Simulation summary

Calculations on SnBiAsS (space group Pmm2) with r2SCAN+rVV10 yield a n(Sn 5s) per atom summed over filled states of 1.8, a Sn 5s-band center vs. E<sub>F</sub> (occupied states) of -6.44 eV, a n(Sn 5p) per atom summed over filled states of 1.8, a n(Bi 6s) per atom summed over filled states of 1.9, a Bi 6s-band center vs. E<sub>F</sub> (occupied states) of -11.25 eV and a n(Bi 6p) per atom summed over filled states of 2.6.
Calculations on cesium aluminum fluoride (CsAlF<sub>4</sub>) (space group P-62m) with DFT (r2SCAN) yield a conduction-band effective mass of 0.58 m₀.
Calculations on Ca<sub>3</sub>SiO<sub>5</sub> (space group P4/nmm) with an estimate of Ce³⁺'s light (r2SCAN+U ΔSCF and a learned potential's force constants, scaled to measurement) yield an estimated photon energy of 5d → 4f emission from trivalent cerium of 2.72 eV.
Calculations on ErAgP2Se6 (space group P-31c) with r2SCAN+rVV10 shifted to the HSE06 gap (remark: 4f levels left out) yield a calculated absorption threshold measured from the band-gap energy of 0.16 eV, a direct-transition absorption onset at α = 10 × 10⁴ cm⁻¹ of 2.98 eV, a direct optical absorption coefficient α at λ = 589 nm of 0.00 per μm and a theoretical maximum power conversion efficiency of a 0.5 μm thick solar cell from direct absorption of 9.5 %.